MgSb₂TiS₆ in R3 was studied in GGA-PBE, where its unit cell volume (hexagonal axes) equals 681.9 Å³ and its number of atoms in the cell equals 30.

Within GGA-PBE, Mn2O3Br in R-3m is found to have a volume of the conventional unit cell (hexagonal axes) of 488.5 Å³, a number of atoms in the cell of 36 and a volume per atom of 13.57 Å³.

Y₄ScIr₅ intermetallic in P4/mmm was studied in r²SCAN, where its conventional cell volume (Z = 1) equals 192.2 Å³.

Within PET-OMat-S (machine-learned potential), BaZrFe₄P₄ (barium zirconium iron phosphide) in C2/m is found to have a unit cell volume (20 atoms) of 303.1 Å³ and a volume per atom of 15.15 Å³.